First-principles data

NbRh (Cmmm) | r²SCAN | volume of the unit cell (8 atoms) 125.7 Å³
Li7Pr2C (P21/m) | r2SCAN+rVV10 | unit cell volume (40 atoms) 906.8 Å³
Y12Fe6Pb (Im-3) | PBE | unit cell volume 933.7 Å³ | number of formula units Z 2 | volume per atom 24.57 Å³
KRh6Sn4 (P-6m2) | r²SCAN | unit cell volume (11 atoms) 203.5 Å³
CaAg₂ (No. 74) | r²SCAN | unit cell volume (12 atoms) 276.4 Å³
Na₃MnCr₃Se₈ (No. 166) | r²SCAN | cell volume (hexagonal axes) 981.4 Å³ | number of formula units Z 3 | volume per atom 21.81 Å³
molybdenum dioxide (MoO₂) (No. 205) | SCAN+rVV10 | unit cell volume (Z = 4) 124.5 Å³
ZrSnSi₆C₄Ge₄ (No. 38) | PBEsol | cell volume 515.3 Å³ | number of atoms in the cell 32 | volume per atom 16.10 Å³
Pb₂SnS₃ (No. 164) | LDA | unit-cell volume (6 atoms) 145.5 Å³
Ba₂MgCdPt₄In₂ (No. 21) | rev-vdW-DF2 | cell volume (20 atoms) 480.3 Å³
NaInTe₂ (No. 122) | HSE06 | unit-cell volume (Z = 4) 619.8 Å³
AuSnSb (P3m1) | HSE12s | unit cell volume 74.45 Å³ | number of atoms in the cell 3